Rb2NaP in No. 63 (element: Na) was studied in PBEsol, harmonic, where its edge ratio ν_high/ν_low of the lowest-frequency vibrational band gap calculated with PBEsol (1 if no gap opens) equals 1.14, its PBEsol zero-point energy equals 18.8 meV/atom, its PBEsol vibrational entropy S_vib at 298 K equals 191.6 J/(mol K), its isochoric heat capacity at T = 298 K from harmonic lattice dynamics (DFT-PBEsol) equals 97.2 J/(mol K), its Na-projected mean phonon frequency from PBEsol equals 146 cm⁻¹ and its one-dimensional root mean square displacement of sodium atoms at 298 K (PBEsol) equals 0.192 angstrom.
fcc ScH2 (element: Sc) was studied in PBEsol, harmonic, where its edge ratio ν_high/ν_low of the lowest-frequency vibrational band gap calculated with PBEsol (1 if no gap opens) equals 3.13, its PBEsol zero-point energy equals 151.2 meV/atom, its PBEsol vibrational entropy S_vib at 298 K equals 27.9 J/(mol K), its isochoric heat capacity at T = 298 K from harmonic lattice dynamics (DFT-PBEsol) equals 29.7 J/(mol K), its Sc-projected mean phonon frequency from PBEsol equals 222 cm⁻¹ and its one-dimensional root mean square displacement of scandium atoms at 298 K (PBEsol) equals 0.071 angstrom.
BaInS2Cl in No. 26 was studied in PBEsol, harmonic, where its edge ratio ν_high/ν_low of the lowest-frequency vibrational band gap calculated with PBEsol (1 if no gap opens) equals 1.03, its PBEsol zero-point energy equals 29.4 meV/atom and its PBEsol vibrational entropy S_vib at 298 K equals 185.5 J/(mol K).
Within PBEsol, harmonic, CsZr2Se6 in No. 71 is found to have an edge ratio ν_high/ν_low of the lowest-frequency vibrational band gap calculated with PBEsol (1 if no gap opens) of 1, a PBEsol zero-point energy of 26.1 meV/atom, a PBEsol vibrational entropy S_vib at 298 K of 342.0 J/(mol K) and an isochoric heat capacity at T = 298 K from harmonic lattice dynamics (DFT-PBEsol) of 215.1 J/(mol K).
Within PBEsol, harmonic, ThFeNi2Pt2 in No. 65 is found to have an edge ratio ν_high/ν_low of the lowest-frequency vibrational band gap calculated with PBEsol (1 if no gap opens) of 1, a PBEsol zero-point energy of 29.0 meV/atom and a PBEsol vibrational entropy S_vib at 298 K of 216.0 J/(mol K).
RbP2N3S in P21 was studied in PBEsol, harmonic, where its edge ratio ν_high/ν_low of the lowest-frequency vibrational band gap calculated with PBEsol (1 if no gap opens) equals 1.04, its PBEsol zero-point energy equals 87.1 meV/atom and its PBEsol vibrational entropy S_vib at 298 K equals 134.4 J/(mol K).
Within PBEsol, harmonic, BePt(CN)2 in No. 160 is found to have an edge ratio ν_high/ν_low of the lowest-frequency vibrational band gap calculated with PBEsol (1 if no gap opens) of 1.02, a PBEsol zero-point energy of 106.1 meV/atom, a PBEsol vibrational entropy S_vib at 298 K of 93.6 J/(mol K) and an isochoric heat capacity at T = 298 K from harmonic lattice dynamics (DFT-PBEsol) of 96.0 J/(mol K).
Within PBEsol, harmonic, MgNiF6 in No. 148 is found to have an edge ratio ν_high/ν_low of the lowest-frequency vibrational band gap calculated with PBEsol (1 if no gap opens) of 1.08, a PBEsol zero-point energy of 61.6 meV/atom, a PBEsol vibrational entropy S_vib at 298 K of 164.0 J/(mol K) and an isochoric heat capacity at T = 298 K from harmonic lattice dynamics (DFT-PBEsol) of 157.6 J/(mol K).
Within PBEsol, harmonic, TiNiB in No. 63 is found to have an edge ratio ν_high/ν_low of the lowest-frequency vibrational band gap calculated with PBEsol (1 if no gap opens) of 1.35, a PBEsol zero-point energy of 66.2 meV/atom and a PBEsol vibrational entropy S_vib at 298 K of 57.0 J/(mol K).
Within PBEsol, harmonic, RbBeAs in No. 12 is found to have an edge ratio ν_high/ν_low of the lowest-frequency vibrational band gap calculated with PBEsol (1 if no gap opens) of 1.26, a PBEsol zero-point energy of 40.7 meV/atom and a PBEsol vibrational entropy S_vib at 298 K of 108.0 J/(mol K).
NaLuO2 in No. 141 was studied in PBEsol, harmonic, where its edge ratio ν_high/ν_low of the lowest-frequency vibrational band gap calculated with PBEsol (1 if no gap opens) equals 1.03, its PBEsol zero-point energy equals 53.1 meV/atom, its PBEsol vibrational entropy S_vib at 298 K equals 92.8 J/(mol K) and its isochoric heat capacity at T = 298 K from harmonic lattice dynamics (DFT-PBEsol) equals 83.6 J/(mol K).
Within PBEsol, harmonic, SrRhPb3 in I4mm (element: Sr) is found to have an edge ratio ν_high/ν_low of the lowest-frequency vibrational band gap calculated with PBEsol (1 if no gap opens) of 1.06, a PBEsol zero-point energy of 16.6 meV/atom, a PBEsol vibrational entropy S_vib at 298 K of 251.0 J/(mol K), an isochoric heat capacity at T = 298 K from harmonic lattice dynamics (DFT-PBEsol) of 122.5 J/(mol K), a Sr-projected mean phonon frequency from PBEsol of 74 cm⁻¹ and a one-dimensional root mean square displacement of strontium atoms at 298 K (PBEsol) of 0.156 angstrom.
Within harmonic phonons (PBEsol, with r²SCAN's Born charges), MgSnS2 in No. 141 is found to have an edge ratio ν_high/ν_low of the lowest-frequency vibrational band gap calculated with PBEsol (1 if no gap opens) of 1.04, a PBEsol zero-point energy of 28.3 meV/atom, a PBEsol vibrational entropy S_vib at 298 K of 145.2 J/(mol K) and an isochoric heat capacity at T = 298 K from harmonic lattice dynamics (DFT-PBEsol) of 94.8 J/(mol K).
Within PBEsol, harmonic, CaPtAs in No. 194 is found to have an edge ratio ν_high/ν_low of the lowest-frequency vibrational band gap calculated with PBEsol (1 if no gap opens) of 1.19, a PBEsol zero-point energy of 24.8 meV/atom, a PBEsol vibrational entropy S_vib at 298 K of 120.6 J/(mol K) and an isochoric heat capacity at T = 298 K from harmonic lattice dynamics (DFT-PBEsol) of 71.7 J/(mol K).
Within PBEsol, harmonic, Mg2Co5SiB2 in No. 127 is found to have an edge ratio ν_high/ν_low of the lowest-frequency vibrational band gap calculated with PBEsol (1 if no gap opens) of 1.15, a PBEsol zero-point energy of 59.5 meV/atom and a PBEsol vibrational entropy S_vib at 298 K of 193 J/(mol K).
Within PBEsol, harmonic, Ac3SbSe3 in R3c is found to have an edge ratio ν_high/ν_low of the lowest-frequency vibrational band gap calculated with PBEsol (1 if no gap opens) of 1, a PBEsol zero-point energy of 19.2 meV/atom and a PBEsol vibrational entropy S_vib at 298 K of 310.1 J/(mol K).
Li5BaCu4 in No. 183 (element: Ba) was studied in PBEsol, harmonic, where its edge ratio ν_high/ν_low of the lowest-frequency vibrational band gap calculated with PBEsol (1 if no gap opens) equals 1, its PBEsol zero-point energy equals 37.8 meV/atom, its PBEsol vibrational entropy S_vib at 298 K equals 317 J/(mol K), its isochoric heat capacity at T = 298 K from harmonic lattice dynamics (DFT-PBEsol) equals 226 J/(mol K), its Ba-projected mean phonon frequency from PBEsol equals 50 cm⁻¹ and its one-dimensional root mean square displacement of barium atoms at 298 K (PBEsol) equals 0.165 angstrom.
When ZnS (F-43m) is measured, the standard entropy is 57.7 J/(mol K) (298 K, more stable of two crystalline forms). Within PBEsol, harmonic, zinc-blende ZnS in No. 216 is found to have an edge ratio ν_high/ν_low of the lowest-frequency vibrational band gap calculated with PBEsol (1 if no gap opens) of 1.32, a PBEsol zero-point energy of 39.8 meV/atom and a PBEsol vibrational entropy S_vib at 298 K of 58.6 J/(mol K).
Sc2MoC2N in No. 194 (at: M) was studied in PBEsol, harmonic, where its edge ratio ν_high/ν_low of the lowest-frequency vibrational band gap calculated with PBEsol (1 if no gap opens) equals 1, its PBEsol zero-point energy equals 72.8 meV/atom, its PBEsol vibrational entropy S_vib at 298 K equals 94.2 J/(mol K) and its lowest phonon frequency at the M point (PBEsol, negative values denote imaginary modes) equals 87 cm⁻¹.
CsNaThTe3 in No. 63 (element: Cs) was studied in PBEsol, harmonic, where its edge ratio ν_high/ν_low of the lowest-frequency vibrational band gap calculated with PBEsol (1 if no gap opens) equals 1.17, its PBEsol zero-point energy equals 17.7 meV/atom, its PBEsol vibrational entropy S_vib at 298 K equals 295.8 J/(mol K), its Cs-projected mean phonon frequency from PBEsol equals 46 cm⁻¹, its mean force constant of Cs (PBEsol) equals 19 N/m and its one-dimensional root mean square displacement of cesium atoms at 0 K (PBEsol) equals 0.0549 angstrom.
Within PBEsol, harmonic, CaAl2ThO6 in No. 31 is found to have an edge ratio ν_high/ν_low of the lowest-frequency vibrational band gap calculated with PBEsol (1 if no gap opens) of 1.33, a PBEsol zero-point energy of 71.2 meV/atom and a PBEsol vibrational entropy S_vib at 298 K of 171 J/(mol K).
Within PBEsol, harmonic, Li2Ag5In in I4/mmm is found to have an edge ratio ν_high/ν_low of the lowest-frequency vibrational band gap calculated with PBEsol (1 if no gap opens) of 1.5, a PBEsol zero-point energy of 29.2 meV/atom and a PBEsol vibrational entropy S_vib at 298 K of 299.2 J/(mol K).
Within PBEsol, harmonic, HfAuGa in F-43m (element: Au) is found to have an edge ratio ν_high/ν_low of the lowest-frequency vibrational band gap calculated with PBEsol (1 if no gap opens) of 1.07, a PBEsol zero-point energy of 25.5 meV/atom, a PBEsol vibrational entropy S_vib at 298 K of 112.8 J/(mol K), an Au-projected mean phonon frequency from PBEsol of 121 cm⁻¹, a mean force constant of Au (PBEsol) of 198 N/m and a one-dimensional root mean square displacement of gold atoms at 0 K (PBEsol) of 0.0295 angstrom.
Within PBEsol, harmonic, delafossite CuInO2 in R-3m (element: Cu) is found to have an edge ratio ν_high/ν_low of the lowest-frequency vibrational band gap calculated with PBEsol (1 if no gap opens) of 1.11, a PBEsol zero-point energy of 56.5 meV/atom, a PBEsol vibrational entropy S_vib at 298 K of 98.8 J/(mol K), an isochoric heat capacity at T = 298 K from harmonic lattice dynamics (DFT-PBEsol) of 80.8 J/(mol K), a Cu-projected mean phonon frequency from PBEsol of 158 cm⁻¹ and a one-dimensional root mean square displacement of copper atoms at 298 K (PBEsol) of 0.121 angstrom.